Simulation summary

tetragonal YNbO4 in I41/a, Y 3d core level, reference: yttrium, in space group 194 by r2SCAN => binding energy from the valence band top 155.02 eV, binding energy shift -0.78 eV, initial state part of the shift -3.13 eV, screening part of the shift 2.35 eV
beta-copper pyrovanadate in C2/c, V 2p3/2 XPS peak by HSE06 => binding energy from the valence band top 514.00 eV
scheelite-type barium tungstate, O 1s XPS peak, reference: IrO2, in space group 136 by r2SCAN => binding energy from the valence band top 527.94 eV, binding energy shift -2.06 eV, initial state part of the shift -3.74 eV, screening part of the shift 1.68 eV
ordered Ga1.5Al0.5O3 in R-3, Ga 2p XPS peak, reference: gallium, in space group 64 by r2SCAN => binding energy from the valence band top 1115.23 eV, binding energy shift -1.17 eV, initial state part of the shift -3.41 eV, screening part of the shift 2.23 eV
digallium pentatelluride in I4/m, Te 3d5/2 XPS peak by HSE06 => binding energy from the valence band top 569.11 eV
ordered Cd0.2Zn0.8Te0.8Se0.2 in Imm2, Te 3d5/2 XPS peak by HSE06 => binding energy from the valence band top 569.05 eV
CaMnSi in P4/nmm, Ca 2p core level, reference: calcium, in space group 225 by r2SCAN => binding energy from the valence band top 345.67 eV, binding energy shift -0.53 eV, initial state part of the shift -1.03 eV, screening part of the shift 0.50 eV
silver thioarsenate in Pmn21, S 2p3/2 XPS peak by HSE06 => binding energy from the valence band top 160.90 eV
NaCaVF6 in P42nm, Ca 2p3/2 XPS peak by HSE06 => binding energy from the valence band top 344.95 eV
3R-molybdenum disulfide in R3m, Mo 3d XPS peak, reference: molybdenum, in space group 229 by r2SCAN => binding energy from the valence band top 228.69 eV, binding energy shift 0.79 eV, initial state part of the shift 0.56 eV, screening part of the shift 0.23 eV
chalcopyrite magnesium silicon phosphide, P 2p XPS peak, reference: CoP, in space group 62 by r2SCAN => binding energy from the valence band top 127.41 eV, binding energy shift -2.09 eV, initial state part of the shift -2.81 eV, screening part of the shift 0.72 eV
CuIn2AsTe2 in I-4m2, As 3d core level, reference: arsenic, in space group 166 by r2SCAN => binding energy from the valence band top 40.82 eV, binding energy shift -0.88 eV, initial state part of the shift -1.02 eV, screening part of the shift 0.14 eV
bismuth indate in Pnma, In 3d5/2 XPS peak by HSE06 => binding energy from the valence band top 440.09 eV
wurtzite zinc sulfide in P63mc, Zn 2p XPS peak, reference: zinc, in space group 194 by r2SCAN => binding energy from the valence band top 1020.98 eV, binding energy shift -0.82 eV, initial state part of the shift -2.08 eV, screening part of the shift 1.26 eV
trirutile iron tellurate, Te 3d5/2 XPS peak by r2SCAN+U => binding energy from the valence band top 574.24 eV
calcium dialuminate in C2/c, O 1s XPS peak, reference: IrO2, in space group 136 by r2SCAN => binding energy from the valence band top 529.05 eV, binding energy shift -0.95 eV, initial state part of the shift -3.80 eV, screening part of the shift 2.85 eV